First-principles data

With r2SCAN meta-GGA, we obtain for MgNiIr2 in C2/m, #12 a DOS(E_F) (with SOC) of 0.75 per eV per atom and a cohesive energy E_c including the spin-orbit interaction of 4.92 eV/atom.